Calculated properties

1. MnNiSbSe in #156: r2SCAN+rVV10 crystal density 7.16 g/cm³, E_hull (compound itself excluded from the hull) 303 meV per atom, cohesive energy Ec 3.77 eV atom⁻¹, DOS at EF 0.48 per eV per atom
2. LiSrAs in P63/mmc: r2SCAN+rVV10 crystal density 4.00 g/cm³, E_hull (compound itself excluded from the hull) -68 meV per atom, cohesive energy Ec 3.42 eV atom⁻¹
3. BeGeF4 in P21/m: r2SCAN+rVV10 crystal density 3.39 g/cm³, E_hull (compound itself excluded from the hull) 43 meV per atom, cohesive energy Ec 4.75 eV atom⁻¹
4. NiSO₄·H₂O in #15: r2SCAN+U crystal density 3.34 g/cm³, E_hull (compound itself excluded from the hull) -41 meV per atom [expt.: density 3.357 g/cm³ (monoclinic, 293 K, X-ray density, powder X-ray diffraction)]
5. Mn2FeB4 in Immm: r²SCAN crystal density 6.05 g/cm³, E_hull (compound itself excluded from the hull) 89 meV per atom, cohesive energy Ec 5.40 eV atom⁻¹, DOS at EF 0.34 per eV per atom
6. KScS2 in R-3m: r²SCAN crystal density 2.67 g/cm³, cohesive energy Ec 4.73 eV atom⁻¹
7. LiBaCa in P63/mmc: r²SCAN crystal density 2.34 g/cm³, cohesive energy Ec 1.82 eV atom⁻¹, DOS at EF 0.81 per eV per atom
8. YHf₂Ir₃ in #123: r²SCAN crystal density 15.42 g/cm³, E_hull (compound itself excluded from the hull) 16 meV per atom, cohesive energy Ec 7.34 eV atom⁻¹, DOS at EF 0.68 per eV per atom
9. cotunnite-type strontium chloride: r2SCAN+rVV10 crystal density 3.47 g/cm³, E_hull (compound itself excluded from the hull) -278 meV per atom, cohesive energy Ec 4.45 eV atom⁻¹ [expt.: SrCl2 (Fm-3m): density 3.094 g/cm³, cohesive energy 4.23 eV per atom (heats of formation)]
10. Ni2TaTe3 in P21/m: r2SCAN+rVV10 crystal density 8.28 g/cm³, cohesive energy Ec 4.66 eV atom⁻¹, DOS at EF 0.375 per eV per atom
11. B19 WIr: r²SCAN crystal density 20.99 g/cm³, cohesive energy Ec 7.85 eV atom⁻¹, DOS at EF 0.59 per eV per atom
12. MnRhO₄ in #65: r²SCAN crystal density 6.26 g/cm³, cohesive energy Ec 4.78 eV atom⁻¹, DOS at EF 0.335 per eV per atom
13. TlI-type tin monosulfide: vdW-DF-cx crystal density 5.37 g/cm³ [expt.: SnS (herzenbergite, Pnma): density 5.22 g/cm³]
14. Y3Fe9Co2B4 in P6/mmm: r²SCAN crystal density 6.77 g/cm³, E_hull (compound itself excluded from the hull) 66 meV per atom, cohesive energy Ec 5.13 eV atom⁻¹, DOS at EF 0.24 per eV per atom
15. RbNaGe₂I₆ in #1: r²SCAN crystal density 4.19 g/cm³, E_hull (compound itself excluded from the hull) 26 meV per atom, cohesive energy Ec 2.52 eV atom⁻¹
16. NbSeCl₃ in #13: r2SCAN+rVV10 crystal density 3.73 g/cm³, E_hull (compound itself excluded from the hull) -6 meV per atom, cohesive energy Ec 4.08 eV atom⁻¹